Calculated properties

Within PBEsol+DMFT, LuScMn4C4 (F222) is found to have an electronic heat capacity coefficient γ of 28.64 mJ/(mol K²). Within PBEsol+DMFT, GdNiO3 (R-3c) is found to have an electronic heat capacity coefficient γ of 12.245 mJ/(mol K²). Within PBEsol+DMFT, 1T-VS2 (P-3m1) is found to have an electronic heat capacity coefficient γ of 9.957 mJ/(mol K²). Within PBEsol+DMFT, Sr2RuAuSi2 (P-4m2) is found to have an electronic heat capacity coefficient γ of 6.108 mJ/(mol K²). Sc3RuCoGa4 (P-6) was studied in PBEsol+DMFT, where its electronic heat capacity coefficient γ equals 14.760 mJ/(mol K²). CaCoRuP2 (F222) was studied in PBEsol+DMFT, where its electronic heat capacity coefficient γ equals 6.090 mJ/(mol K²). Co2Pt2Ni3 (C2/m) (+2.4% uniaxial strain along [010], other dimensions held) was studied in PBEsol+DMFT, where its electronic heat capacity coefficient γ equals 119.84 mJ/(mol K²). Within PBEsol+DMFT, Cr4GeC2As (P-6m2) is found to have an electronic heat capacity coefficient γ of 28.024 mJ/(mol K²).